Computed values

* LaCrO3 (lanthanum chromite) in Imma: DFT-HSE06 magnitude of the largest Cr magnetic moment within atomic spheres 2.40 Bohr magnetons; vs expt.: LaCrO3 (perovskite, Pnma): ordered moment = 2.8 μB (for Cr)
* Cu3BaO4 in Cmmm: DFT-HSE06 calculated energy gap 2.69 eV
* Ni4Co5Cr2 in C2/m: DFT-r2SCAN average Bader volume per Cr atom 10.1 Å3, average Bader volume per Co atom 11.3 Å3, average Bader volume per Ni atom 11.4 Å3
* Au2InAsS4 in P1, at 2 GPa: DFT-r2SCAN lowest optical-branch frequency at the BZ center (negative for an imaginary mode) 43.63 1/cm, direction-averaged optical dielectric constant 9.200, n_avg (long-wavelength limit, mean over directions) 3.033
* α-zinc metaphosphate(100) surface in C2/c, terminated by a half-occupied layer of Zn over O: DFT-r2SCAN calculated surface band gap 4.54 eV
* Ga2WHf2 in P4/mbm: DFT-r2SCAN mean imaginary dielectric constant ε₂ due to interband transitions at wavelengths of 800 to 2500 nm 25
* SnPd2Ge in P2_1/m: DFT-r2SCAN hyperbolic spectral bandwidth Δ(ħω) 0.00 eV, mean imaginary dielectric constant ε₂ due to interband transitions at wavelengths of 800 to 2500 nm 32
* PaLa2Cs2Se6 in C2/m: r2SCAN+rVV10 shifted to the HSE06 gap n(0) 2.13, ion-clamped dielectric constant 4.53, index of refraction at 589 nm 2.29, long-wavelength birefringence 0.145, refractive-index anisotropy at 589 nm 0.267, direct absorption onset at α = 1 μm⁻¹ 2.18 eV
* CoMgSi2 in Cmcm: DFT-r2SCAN bulk resistivity times mean free path along the axis where the product is largest 20.7 ×10⁻¹⁶ Ω m²
* Ac2CaSi2 in P4/mbm: DFT-r2SCAN NN Si–Si separation 2.45 Å, Ca–Si nearest-neighbor distance 3.25 Å, Ac–Si nearest-neighbor distance 3.35 Å
* Ga2Pt4Sr3 in C2/m: DFT-r2SCAN average partial charge on strontium by Bader partitioning 1.40 e, average partial charge on platinum by Bader partitioning -1.25 e, average partial charge on gallium by Bader partitioning 0.42 e
* Zr2SrSe4 in Cmcm: r2SCAN+rVV10 reflectivity at 450 nm 29 %, reflectivity at 550 nm 28 %, reflectivity at 633 nm 29 %, reflectivity at 650 nm 29 %
* ZnCuLaGe2 in I-4m2: SevenNet-l3i5 (machine-learned potential) lowest optical-branch frequency at the BZ center (negative for an imaginary mode) -38.35 1/cm
* Ag3AlF6 (silver hexafluoroaluminate) in P2_1/c: DFT-r2SCAN bulk modulus 68 GPa
* SbO2F in Cc, substitutional Si on the Sb site: r2SCAN with HSE06 band edges 0–0 transition energy for electron capture starting from charge state 0 1.89 eV, relaxation energy for electron capture in charge state 0 1.84 eV, ⟨ħω⟩ (e⁻ capture, initial q = 0) 51 meV, Huang–Rhys factor S (lower bound, electron capture, q = 0) 36.1, classical electron capture barrier ΔE_b (initial charge 0) 0.00 eV
* tetragonal BiLaOS2, O vacancy, in the growth that favours it most: r2SCAN+rVV10 with HSE06 band edges (remark: further charges may be stable; The perfect crystal gains by a distortion that a defect or a carrier set off in another calculation, so it is probably unstable at 0 K, and these numbers are for the undistorted form) formation energy (E_F = E_g/2) -0.88 eV
* InBa3Cl3F6 in P6_3/m: DFT-r2SCAN Pugh's ductility index (B/G) 2.09, longitudinal wave speed c_L 4.10 km s⁻¹, S-wave velocity V_S 2.21 km s⁻¹, average speed of sound 2.47 km s⁻¹, θ_D 269 K, κ_ph,min 0.64 W/m-K
* CuBeAlSi2S7 in P61, (10-10) surface: DFT-r2SCAN surface ionization potential (IP) 5.63 eV
* Ca5Ge2Si in I4/mcm: DFT-r2SCAN electric field gradient (EFG) V_zz at germanium nuclei 11.3 ×10²¹ V/m², (V_xx − V_yy)/V_zz at the Ge site 0.35, size of the Ge NMR quadrupolar coupling C_Q 53.7 MHz, highest Ge NQR frequency 8.86 MHz, electric field gradient (EFG) V_zz at silicon nuclei -0.62 ×10²¹ V/m², (V_xx − V_yy)/V_zz at the Si site 0.00
* FeTaHf in I4mm: DFT-r2SCAN net magnetization 0.20 T, spin polarization at the Fermi level -11 %
* In3P2As in Pmn21: GFN1-xTB (tight binding) lowest optical-branch frequency at the BZ center (negative for an imaginary mode) 22.89 1/cm
* LaSe2I2 in P-1: r2SCAN+rVV10 average volume per atom 41.7 Å³ per atom
* Hf2Te3 in P3m1: r2SCAN+D4 exfoliation energy 20.9 meV Å⁻², exfoliation energy excluding the vdW contribution 8.8 meV Å⁻²
* K2H2Te in C2/c: DFT-PBEsol Debye temperature Θ_D from the average sound velocity 158.9 K
* Ir2LaSi2 in P4/nmm: DFT-r2SCAN CIE L* 75, a* value -2, CIELAB b* 7, metric chroma C*_ab 7
* Pb3GeO5 in P2_1: DFT-HSE06 calculated energy gap 3.30 eV
* Nd7O17Se4Cl3 in P-1: DFT-r2SCAN E_f -2.60 eV atom⁻¹
* Zn2Rh2Ba in I4/mmm: DFT-r2SCAN Ba 5p orbital occupancy per atom 6.0, occupied Ba 5p band center relative to the Fermi level -12.92 eV, Rh 4d orbital occupancy per atom 8.9, occupied Rh 4d band center relative to the Fermi level -1.54 eV, Zn 3d orbital occupancy per atom 10, occupied Zn 3d band center relative to the Fermi level -6.78 eV
* Sn2Pb3Se5 in Immm: DFT-r2SCAN density ρ 7.274 g cm⁻³, mean nearest-neighbour distance 3.031 Å, a-axis length 4.323 Å, unit cell dimension b 6.120 Å, lattice parameter c 21.64 Å, average Se-site bond length (6 nearest neighbors) 3.059 Å
* Ir2CrMo in Pmm2: DFT-r2SCAN N_4d(E_F) of Mo in states/(eV·Mo atom) 0.72, N_3d(E_F) of Cr in states/(eV·Cr atom) 0.48, N_5d(E_F) of Ir in states/(eV·Ir atom) 0.39
* Zn4SSeTe2 in Cm: DFT (LDA) reciprocal of the direction-averaged inverse hole effective mass 0.181 m0
* NbBr5 (niobium pentabromide) in P-1, on the r2SCAN+rVV10 structure: PBE0 calculated energy gap 3.12 eV; vs expt.: NbBr5 (phase not stated): band gap = 2.0 eV